DFT results

Formula, Symmetry, System, Functional, Remark, Result
Al3PtIrNiZr3, P-6, -, r²SCAN, -, "bare Drude plasma energy 3.27 eV; minimum principal-axis bare plasma energy ħω_p,min 0.93 eV; lowest plasmon frequency 16.71 eV; solar absorptance of an opaque sample 43 %; T_vis of a 10 nm film 17 %; width of the photon-energy range with hyperbolic dispersion 0.50 eV"
UO2(H2AsO4)2·H2O, C2/c, -, r²SCAN+rVV10, without LO-TO splitting, ω_max(Γ) 3747 1/cm
double perovskite WCaSr2O6, P21/c, "H_{i} defect, in the growth that favours it most", r²SCAN with HSE06 band edges, further charges may be stable, formation energy ΔEf with the Fermi level at the center of the bandgap 0.28 eV
Nd3TlCs2Te6, C2/m, -, r²SCAN+rVV10, 4f moments left out, net magnetization 0.00 Bohr magnetons per atom
Sn6S5, C2/m, (22-1) slab, r²SCAN+rVV10, -, γ_surf 0.26 J m-2
ZrTi3N4, Pm-3m, -, r²SCAN, -, ħω_ph at 50% of cumulative ρ(77 K) 19 meV
PtHoGe, Pnma, -, r²SCAN, -, N(EF) including spin-orbit coupling 0.39 per eV per atom
GaIr5Ti6, C2/m, -, r²SCAN, -, avg. Bader vol. (Ti) 9.2 Å^3; avg. Bader vol. (Ir) 21.7 Å^3; avg. Bader vol. (Ga) 15.9 Å^3